DFT results

rev-vdW-DF2 gives PbSiCSn in P3m1, #156 a volume of the conventional unit cell of 243.3 Å³ and a number of atoms in the cell of 12.
PBEsol gives HfSiGe2 in R3m a volume of the conventional unit cell (hexagonal axes) of 292.1 Å³, a number of formula units Z of 3 and a volume per atom of 24.35 Å³.